{"formula": "ZrSnS4", "sg": "P2_1/m, monoclinic", "case": "ultrathin sheet, 2 layers", "xc": "r2SCAN+D3(BJ)", "energy of cleavage [J m⁻²]": 0.3}
{"formula": "Ge2SSe", "sg": "Pmc2_1, orthorhombic", "case": "ultrathin sheet, 2 layers", "xc": "rev-vdW-DF2", "energy of cleavage [J m⁻²]": 0.5}
{"formula": "W2ReS4Se2", "sg": "Cm, monoclinic", "case": "ultrathin sheet, 1 layer", "xc": "rVV10", "energy of cleavage [J m⁻²]": 0.5}
{"formula": "SnSSe", "sg": "C2/c, monoclinic", "case": "ultrathin sheet, 1 layer", "xc": "rVV10", "energy of cleavage [J m⁻²]": 0.4}
{"formula": "sodium hexachlorozirconate(IV)", "sg": "R-3, rhombohedral", "case": "ultrathin sheet, 2 layers", "xc": "r2SCAN+D3(BJ)", "energy of cleavage [J m⁻²]": 0.2}
{"formula": "InGaSe3", "sg": "Cmc2_1, orthorhombic", "case": "ultrathin sheet, 2 layers", "xc": "rVV10", "energy of cleavage [J m⁻²]": 0.4}
{"formula": "Bi2Sb2S3Te3", "sg": "Pm, monoclinic", "case": "ultrathin sheet, 2 layers", "xc": "r2SCAN+D3(BJ)", "energy of cleavage [J m⁻²]": 0.3}
{"formula": "ScI3", "sg": "R-3", "case": "sheet, 1 layer", "xc": "r2SCAN+D3(BJ)-ATM+SOC", "energy of cleavage [J m⁻²]": 0.2}
{"formula": "tin sesquiselenide", "sg": "R-3m, rhombohedral", "case": "ultrathin sheet, 2 layers", "xc": "rVV10", "energy of cleavage [J m⁻²]": 0.5}
{"formula": "Sb2SeTe2", "sg": "C2/m, monoclinic", "case": "ultrathin sheet, 1 layer", "xc": "r2SCAN+D3(BJ)", "energy of cleavage [J m⁻²]": 0.3}
{"formula": "HfZr2S3Se3", "sg": "R3", "case": "sheet, 1 layer", "xc": "rVV10", "energy of cleavage [J m⁻²]": 0.4}
{"formula": "silver tetrachloroaurate", "sg": "C2/c, monoclinic", "case": "ultrathin sheet, 2 layers", "xc": "r2SCAN+D3(BJ)", "energy of cleavage [J m⁻²]": 0.2}
{"formula": "BiIn2SbTe6", "sg": "Pm, monoclinic", "case": "ultrathin sheet, 1 layer", "xc": "r2SCAN+D3(BJ)", "energy of cleavage [J m⁻²]": 0.3}
{"formula": "WMoS3Se", "sg": "Pmn21", "case": "sheet, 1 layer", "xc": "rVV10", "energy of cleavage [J m⁻²]": 0.5}
{"formula": "AlPSe3", "sg": "R3, rhombohedral", "case": "ultrathin sheet, 1 layer", "xc": "rVV10", "energy of cleavage [J m⁻²]": 0.4}
{"formula": "Hf2ZrTiS8", "sg": "Pm, monoclinic", "case": "ultrathin sheet, 2 layers", "xc": "HSE06+D3", "energy of cleavage [J m⁻²]": 0.3}